Simulation summary

When tetragonal AlZnCu2Si3AsP8 in P-4, no. 81 is calculated with r2SCAN, the mean atomic volume is 18.6 Å^3/atom.
When trigonal AlSi4C4N in P3m1, no. 156 is calculated with r2SCAN, the mean atomic volume is 10.4 Å^3/atom.